Simulation summary

crystal; space group; functional; max. longitudinal piezo coefficient e [C m⁻²]; highest longitudinal piezoelectric charge constant d [pC/N]; highest shear-mode piezoelectric charge coefficient [pC/N]; hydrostatic charge coefficient dh (absolute value) [pC/N]; highest longitudinal piezoelectric coefficient g [mV m/N]; maximum thickness-mode electromechanical coupling coefficient k_t² [%]
ordered CuAlTe₀.₅S₁.₅; C2; r2SCAN; 0.13; 1.4; 2.4; 0.3; 18.4; 0.2
Rb2ThF6; P-62m; r2SCAN; 0.20; 6.0; 12.0; 0.0; 110; 1.1
ZnGa4As4S; R3m; r2SCAN; 0.24; 2.0; 3.5; 0.5; 18.1; 0.3